DFT results

Ir2BC3 in No. 42 / GGA-PBEsol / conventional cell volume 424.2 Å³ / number of atoms in the cell 48